First-principles data

- Mg₃Cu₂Ga₉ in #71: DFT (r2SCAN) cell volume V (Z = 2) 470.7 Å³
- B₂SbAs in #8: r²SCAN-L cell volume V (Z = 6) 382.2 Å³, volume per atom 15.92 Å³
- Cs2RbIrCl6 in Fm-3m: MACE-MPA-0 (machine-learned potential) cell volume V 1337 Å³, number of atoms in the cell 40
- Sc3BiO in Pm-3m: r²SCAN+rVV10 cell volume V (Z = 1) 89.95 Å³
- Sr3PbI8 in P63mc: DFT (r2SCAN) cell volume V 1169 Å³, number of atoms in the cell 24, volume per atom 48.70 Å³
- ZrSe₂ in #29: DFT (PBEsol) cell volume V (12 atoms) 269.1 Å³
- PtInS₄ in #164: r²SCAN+rVV10 cell volume V (12 atoms) 244.0 Å³
- SrV₂H₇ in #15: DFT (r2SCAN) cell volume V 389.2 Å³, number of formula units Z 4